Computed values

Crystal, Space group, System, Theory, Remark, Result
yttrium rhodium arsenide YRh6As4, "P-6m2, no. 187", -, r2SCAN, -, formation enthalpy -0.75 eV/atom
BaBiI, P4/nmm, -, "r2SCAN, for the best-conducting or the mean polarisation", -, lowest plasmon energy (best-conducting or mean polarization) 2.33 eV
HfTiMo intermetallic, "Cmcm, no. 63", -, r2SCAN, -, crystal density 9.91 g/cc; signed distance to the hull of all other phases (positive above) 57 meV per atom; cohesive energy 5.59 eV/atom; N(EF) 1.05 per eV per atom
K2PtBr6 (potassium hexabromoplatinate(IV)), "I4/m, no. 87", -, HSE06 with spin-orbit coupling, -, calculated Eg 2.27 eV
zirconium titanium nitride ZrTiN2, "P4/mmm, no. 123", "SL with (m, n) = (1, 1)", PBE+SOC, -, density of states within about 0.4 eV of the Fermi energy 0.412 states/eV per atom
LuAuSn, F-43m, -, PET-OMAD-S (machine-learned potential), -, formation enthalpy -0.82 eV/atom
lutetium iron germanide Lu6FeGe2, "P-62m, no. 189", -, r2SCAN, -, crystal density 9.98 g/cc; signed distance to the hull of all other phases (positive above) 45 meV per atom; cohesive energy 4.75 eV/atom
strontium copper oxide SrCu2O2, "I41/amd, no. 141", -, r2SCAN, -, me* 0.46 m₀
Mg2CdZnO4, P3m1, at 6 GPa, PBE+U, doubtful, low-frequency dielectric constant 7.7
barium tin tungsten oxide BaSnWO6, "P6322, no. 182", -, r2SCAN, -, crystal density 6.28 g/cc; signed distance to the hull of all other phases (positive above) 109 meV per atom; cohesive energy 5.80 eV/atom
TlAsTe2, Cc, -, r2SCAN, -, net magnetization 0.00 μB per atom
PbPdF4, I4/mcm, -, HSE06, -, calculated direct band gap 3.38 eV